| crystal | symmetry | system | theory | remark | result |
|---|---|---|---|---|---|
| monoclinic BeN$_3$PaSr | #11 | - | r2SCAN+SOC | - | valence-band spin-splitting energy 0.00 meV; spin-splitting parameter α of the valence band 0.00 eV Å; SOC-induced conduction-band spin splitting 0.00 meV; linear spin-splitting coefficient of the conduction band 0.00 eV Å |
| orthorhombic PtZr$_2$ | #62 | - | DFT-r2SCAN | - | ΔH$_f$ -0.81 eV/atom |
| trigonal MoSe$_{10}$Sn$_2$Zr$_2$ | #156 | - | MACE-MPA-0 (machine-learned potential) | doubtful: it includes the strain energy of another functional's geometry | ΔH$_f$ -0.71 eV/atom |
| Nb3Se | Pm-3n | - | DFT-PBEsol | without LO-TO splitting | highest phonon wavenumber at q = 0 (without LO–TO splitting) 286 cm^-1 |
| rhombohedral MgGeN$_2$ (magnesium germanium nitride) | #160 | - | PET-OMat-S (machine-learned potential) | without LO-TO splitting | highest phonon wavenumber at q = 0 (without LO–TO splitting) 784 cm^-1 |
| orthorhombic BaLu$_2$O$_4$ | #62 | Lu self-interstitial | DFT-HSE06 | - | charge-state transition level (+3/+2) referenced to the VBM 4.37 eV; charge-state transition level (+3/+2) under the CBM 0.35 eV |
| trigonal FeLaO$_6$Te | #163 | - | DFT-HSE06 | - | electronic dielectric constant 3.82; optical index n 1.95; optical birefringence 0.127; sub-bandgap reflectance 0.104; electronic polarizability volume 14.2 Å³ per formula unit |
| Er5(BO3)2F9 | C2/c | - | DFT-r2SCAN | - | bulk modulus K 137 GPa |
| rhombohedral BiCa$_2$O$_6$Sb | #148 | - | DFT-r2SCAN | - | wavenumber ν̃ of the most intense IR line 362 cm^-1; integrated IR intensity (strongest peak) 3176 km/mol; total infrared intensity 9741 km/mol; ω$_{LO}$,max 679 cm^-1 |
| P63mc MgTe(10-10) on Fm-3m Na2Te(111) | - | - | r2SCAN+rVV10 | - | ideal work of separation (W$_{sep}$) 0.367 J m-2; shortest distance across the interface 2.93 Å; interfacial dipole 1.85 eV |
| orthorhombic HgS$_3$Zn$_2$ | #44 | - | MGGAC | - | calculated E$_g$^dir 1.969 eV |
| BaBiO2Cl | Cmcm | (101) surface, ending in O over BaBiCl, from the bulk band edges | DFT-HSE06 | - | surface electron affinity (EA) 1.22 eV |
| trigonal BaZnO$_2$ (barium zincate) | #152 | Ba self-interstitial, in the growth that favours it most | r2SCAN with HSE06 band edges | further charges may be stable | formation energy in the 0 charge state with the Fermi level at the valence band maximum 6.32 eV |
| SrCd2O3 | Immm | - | r2SCAN shifted to the HSE06 gap | - | calculated blueshift of the absorption onset from the bandgap 0.83 eV; energy at which direct absorption first reaches 10 per micrometre 3.36 eV; direct contribution to the absorption coefficient at 589 nm 0.00 per μm; limiting efficiency of a 0.5-micrometre-thick solar cell based on the direct absorption spectrum 5.6 % |
| tetragonal Al$_{22}$CsNi$_{32}$Te$_2$ | #123 | - | DFT-r2SCAN | - | ΔH$_f$ -0.57 eV/atom |
| tetragonal Bi$_4$Hf$_2$Ni$_4$Zr | #121 | electron carriers | HSE06+SOC | - | thermopower at 900 K for a doping level of 1e+18 cm⁻³ -138 uV/K; thermopower at 900 K for a doping level of 1e+19 cm⁻³ -380 uV/K; thermopower at 900 K for a doping level of 1e+20 cm⁻³ -287 uV/K; thermopower at 900 K for a doping level of 1e+21 cm⁻³ -126 uV/K |
| monoclinic Bi$_2$Pd$_3$S$_2$ | #12 | - | r2SCAN+SOC | The undoped crystal's own electrons and holes change the coefficient by 10 μV/K or more up to 10²¹ per cm³ at 300 K, up to 10²¹ at 600 K and up to 10²¹ at 900 K, and the second set's often at heavier doping and lower temperature too. Those values, of which some even have their sign reversed, hang on the overlap, and on giving electrons and holes the same relaxation time. r2SCAN can close a real gap. HSE06 gives these bands no gap | undoped thermopower S at 300 K with relaxation time inversely proportional to the DOS -6 uV/K; undoped thermopower S at 600 K with relaxation time inversely proportional to the DOS -7 uV/K; undoped thermopower S at 900 K with relaxation time inversely proportional to the DOS -6 uV/K |
| rhombohedral As$_2$S$_3$Sb$_2$Se$_3$ | #160 | - | r2SCAN+D3(BJ) | - | volume 23.6 Å³/atom |
| orthorhombic HfK$_2$Se$_2$Te | #63 | - | r2SCAN+rVV10 | - | m$_e$* along c 0.22 m0; effective mass of electrons along the crystallographic a axis 1.6 m0; m$_e$*[010] 5.8 m0 |
| NiAs-type RhTe (10$\bar{1}$1) deposited on orthorhombic SnS (100) | - | - | r2SCAN+rVV10 | - | shortest distance across the interface 2.28 Å; interfacial dipole 0.64 eV |
| monoclinic C$_{14}$H$_{10}$ClN$_3$S$_2$ | #4 | - | r2SCAN+rVV10 | - | distance to the convex hull 318 meV atom⁻¹; cohesive energy (E$_{coh}$) 5.04 eV/atom; D$_{calc}$ 1.59 g/cm^3 |
| perovskite CrO$_3$Tl (1 2 1) | - | outermost layer O, subsurface 2 O, from the bulk band edges | DFT-HSE06 | - | valence band maximum below the vacuum level 6.68 eV |
| monoclinic Bi$_6$LaY$_5$ (0 1 0) | #12 | 6.7 Å film | DFT-r2SCAN | - | calculated band-gap energy 0.00 eV |
| MnI3 | C2/m | - | r2SCAN+U+rVV10 | - | volume magnetization μ$_{0M}$ 0.34 T; spin polarisation at the Fermi level 99 % |